Simulation summary

- hP16-WB3 in P63/mmc: r2SCAN meta-GGA calculated band gap 0.00 eV
- Ba2Ga4SnGe3 in P-4m2: r2SCAN meta-GGA electrons per atom (filled shells, Ge 4p) 2.9, band centre from the Fermi level (filled shells, Ge 4p) -3.28 eV
- Sr5CaTe6 in C2/m, p-type carriers: HSE06 with spin–orbit coupling Seebeck coefficient at 300 K (doping 1e+18 per cm³) 454 μV/K, Seebeck coefficient at 300 K (doping 1e+19 per cm³) 261 μV/K, Seebeck coefficient at 300 K (doping 1e+20 per cm³) 102 μV/K, Seebeck coefficient at 300 K (doping 1e+21 per cm³) 26 μV/K
- Tb4Fe29Si5 in C2/m: r2SCAN meta-GGA (remark: 4f moments left out) largest atomic moment 2.77 μB, magnetisation 1.57 T, size of the spin polarisation at Fermi level 48 %, lead of parallel spins over the best other order 39 meV per magnetic atom